Computed values

r²SCAN+SOC run on zinc-blende MgTe, p-type carriers finished: Seebeck coefficient at 600 K and a carrier concentration of 1e+18 cm⁻³ = 651 μV K⁻¹, Seebeck coefficient at 600 K and a carrier concentration of 1e+19 cm⁻³ = 453 μV K⁻¹, Seebeck coefficient at 600 K and a carrier concentration of 1e+20 cm⁻³ = 260 μV K⁻¹, Seebeck coefficient at 600 K and a carrier concentration of 1e+21 cm⁻³ = 106 μV K⁻¹
r²SCAN+SOC run on CaRh2Si2 in I4/mmm, holes (remark: The undoped crystal's own electrons and holes change the coefficient by 10 μV/K or more up to 10²¹ per cm³ at 300 K, up to 10²¹ at 600 K and up to 10²¹ at 900 K, and the second set's often at heavier doping and lower temperature too. Those values hang on the overlap, and on giving electrons and holes the same relaxation time. HSE06 gives these bands no gap) finished: Seebeck coefficient at 600 K and a carrier concentration of 1e+18 cm⁻³ = 0 μV K⁻¹, Seebeck coefficient at 600 K and a carrier concentration of 1e+19 cm⁻³ = 0 μV K⁻¹, Seebeck coefficient at 600 K and a carrier concentration of 1e+20 cm⁻³ = 0 μV K⁻¹, Seebeck coefficient at 600 K and a carrier concentration of 1e+21 cm⁻³ = 0 μV K⁻¹
r²SCAN+SOC run on LaSb3O9 in Cmcm, p-type carriers finished: Seebeck coefficient at 600 K and a carrier concentration of 1e+18 cm⁻³ = 703 μV K⁻¹, Seebeck coefficient at 600 K and a carrier concentration of 1e+19 cm⁻³ = 505 μV K⁻¹, Seebeck coefficient at 600 K and a carrier concentration of 1e+20 cm⁻³ = 307 μV K⁻¹, Seebeck coefficient at 600 K and a carrier concentration of 1e+21 cm⁻³ = 116 μV K⁻¹
HSE06+SOC run on SrCaAs2O7 in P-1, p-type carriers (remark: The holes are so heavy that they may hop rather than move in bands, which the calculation assumes) finished: Seebeck coefficient at 600 K and a carrier concentration of 1e+18 cm⁻³ = 812 μV K⁻¹, Seebeck coefficient at 600 K and a carrier concentration of 1e+19 cm⁻³ = 614 μV K⁻¹, Seebeck coefficient at 600 K and a carrier concentration of 1e+20 cm⁻³ = 415 μV K⁻¹, Seebeck coefficient at 600 K and a carrier concentration of 1e+21 cm⁻³ = 217 μV K⁻¹
HSE06+SOC run on BaIn2P2 in P21/m, mobile electrons finished: Seebeck coefficient at 600 K and a carrier concentration of 1e+18 cm⁻³ = -482 μV K⁻¹, Seebeck coefficient at 600 K and a carrier concentration of 1e+19 cm⁻³ = -287 μV K⁻¹, Seebeck coefficient at 600 K and a carrier concentration of 1e+20 cm⁻³ = -117 μV K⁻¹
HSE06+SOC run on delafossite CuAlO2 in R-3m, holes finished: Seebeck coefficient at 600 K and a carrier concentration of 1e+18 cm⁻³ = 863 μV K⁻¹, Seebeck coefficient at 600 K and a carrier concentration of 1e+19 cm⁻³ = 665 μV K⁻¹, Seebeck coefficient at 600 K and a carrier concentration of 1e+20 cm⁻³ = 466 μV K⁻¹, Seebeck coefficient at 600 K and a carrier concentration of 1e+21 cm⁻³ = 267 μV K⁻¹
HSE06+SOC run on Sr5CaTe6 in C2/m, mobile electrons finished: Seebeck coefficient at 600 K and a carrier concentration of 1e+18 cm⁻³ = -568 μV K⁻¹, Seebeck coefficient at 600 K and a carrier concentration of 1e+19 cm⁻³ = -371 μV K⁻¹, Seebeck coefficient at 600 K and a carrier concentration of 1e+20 cm⁻³ = -184 μV K⁻¹, Seebeck coefficient at 600 K and a carrier concentration of 1e+21 cm⁻³ = -50 μV K⁻¹
r²SCAN+SOC run on MoO2F2 in Cmcm, mobile electrons finished: Seebeck coefficient at 600 K and a carrier concentration of 1e+18 cm⁻³ = -698 μV K⁻¹, Seebeck coefficient at 600 K and a carrier concentration of 1e+19 cm⁻³ = -500 μV K⁻¹, Seebeck coefficient at 600 K and a carrier concentration of 1e+20 cm⁻³ = -305 μV K⁻¹, Seebeck coefficient at 600 K and a carrier concentration of 1e+21 cm⁻³ = -137 μV K⁻¹
HSE06+SOC run on Ba2ZnSc(BO3)3 in P-1, mobile electrons finished: Seebeck coefficient at 600 K and a carrier concentration of 1e+18 cm⁻³ = -524 μV K⁻¹, Seebeck coefficient at 600 K and a carrier concentration of 1e+19 cm⁻³ = -328 μV K⁻¹, Seebeck coefficient at 600 K and a carrier concentration of 1e+20 cm⁻³ = -149 μV K⁻¹, Seebeck coefficient at 600 K and a carrier concentration of 1e+21 cm⁻³ = -19 μV K⁻¹
r²SCAN+SOC run on Ag3SbS4 in Pmn21, p-type carriers (remark: The undoped crystal's own electrons and holes change the coefficient by 10 μV/K or more up to 10¹⁸ per cm³ at 600 K and up to 10¹⁹ at 900 K, and the second set's often at heavier doping and lower temperature too. Those values, of which some even have their sign reversed, hang on the gap, and on giving electrons and holes the same relaxation time. r2SCAN usually makes a gap too narrow. HSE06 gives these bands a gap of 1.20 eV) finished: Seebeck coefficient at 600 K and a carrier concentration of 1e+18 cm⁻³ = 408 μV K⁻¹, Seebeck coefficient at 600 K and a carrier concentration of 1e+19 cm⁻³ = 466 μV K⁻¹, Seebeck coefficient at 600 K and a carrier concentration of 1e+20 cm⁻³ = 284 μV K⁻¹, Seebeck coefficient at 600 K and a carrier concentration of 1e+21 cm⁻³ = 134 μV K⁻¹
HSE06+SOC run on CaGa2O4 in Pna21, holes (remark: The holes are so heavy that they may hop rather than move in bands, which the calculation assumes) finished: Seebeck coefficient at 600 K and a carrier concentration of 1e+18 cm⁻³ = 803 μV K⁻¹, Seebeck coefficient at 600 K and a carrier concentration of 1e+19 cm⁻³ = 604 μV K⁻¹, Seebeck coefficient at 600 K and a carrier concentration of 1e+20 cm⁻³ = 406 μV K⁻¹, Seebeck coefficient at 600 K and a carrier concentration of 1e+21 cm⁻³ = 207 μV K⁻¹
HSE06+SOC run on Ba2Sn in Pnma, electrons finished: Seebeck coefficient at 600 K and a carrier concentration of 1e+18 cm⁻³ = -286 μV K⁻¹, Seebeck coefficient at 600 K and a carrier concentration of 1e+19 cm⁻³ = -251 μV K⁻¹, Seebeck coefficient at 600 K and a carrier concentration of 1e+20 cm⁻³ = -108 μV K⁻¹, Seebeck coefficient at 600 K and a carrier concentration of 1e+21 cm⁻³ = -58 μV K⁻¹
r²SCAN+SOC run on LiTaO3 in P-1, electrons (remark: The electrons are so heavy that they may hop rather than move in bands, which the calculation assumes) finished: Seebeck coefficient at 600 K and a carrier concentration of 1e+18 cm⁻³ = -832 μV K⁻¹, Seebeck coefficient at 600 K and a carrier concentration of 1e+19 cm⁻³ = -634 μV K⁻¹, Seebeck coefficient at 600 K and a carrier concentration of 1e+20 cm⁻³ = -436 μV K⁻¹, Seebeck coefficient at 600 K and a carrier concentration of 1e+21 cm⁻³ = -235 μV K⁻¹
HSE06+SOC run on chalcopyrite MgSiAs2 in I-42d, holes finished: Seebeck coefficient at 600 K and a carrier concentration of 1e+18 cm⁻³ = 550 μV K⁻¹, Seebeck coefficient at 600 K and a carrier concentration of 1e+19 cm⁻³ = 360 μV K⁻¹, Seebeck coefficient at 600 K and a carrier concentration of 1e+20 cm⁻³ = 211 μV K⁻¹, Seebeck coefficient at 600 K and a carrier concentration of 1e+21 cm⁻³ = 107 μV K⁻¹